trigonal Ag₂Cu (P-3m1), lithium-for-silver substitution (Li_Ag) (site 1 of 3), 1 in every 24 substituted by DFT-PBEsol => substitutional energy -0.60 eV
rhombohedral PtNi₂Si₃ (R3m), tin-for-silicon substitution (Sn_Si) (site 1 of 3), 1 in every 12 substituted by r²SCAN+SOC => substitutional energy 0.46 eV
YbAgBi (P63mc), In substituting for Bi, 1 in 12 by MACE-MPA-0 (machine-learned potential) => substitutional energy 0.90 eV
orthorhombic ScHfPd₄Si₂ (Amm2), indium-for-silicon substitution (In_Si) (next to 6 Pd and 3 Sc), 1 in every 8 substituted by SOGGA => substitutional energy 1.49 eV